| Formula | Space group | Theory | Plasma frequency [eV] | Rms Fermi velocity [×10⁵ m/s] | Resistivity times mean free path [×10⁻¹⁶ Ω m²] | Lowest plasma frequency [eV] | Highest plasma frequency [eV] | Resistivity times mean free path along best axis [×10⁻¹⁶ Ω m²] |
|---|---|---|---|---|---|---|---|---|
| monoclinic Ag3NpSe4 | C2/m, monoclinic | r2SCAN | 2.98 | 4.91 | 28.6 | 1.91 | 4.30 | 15.0 |
| monoclinic Mn2VSe4 | C2/m, monoclinic | r2SCAN | 2.00 | 2.79 | 37.7 | 1.66 | 2.23 | 31.8 |
| Y2GaSi | P21/m | r2SCAN | 2.39 | 3.75 | 34.5 | 0.95 | 3.90 | 13.8 |
| Pt4Au | R-3m | r2SCAN | 6.61 | 4.04 | 5.57 | 5.30 | 7.17 | 4.66 |